First-principles data

We ran DFT-r2SCAN on Au5Cu6Si (Immm, no. 71) and found that its calculated band gap is 0.00 eV.
When Ga3PAs2 (C2) is calculated with DFT (LDA), the calculated band gap is 0.75 eV.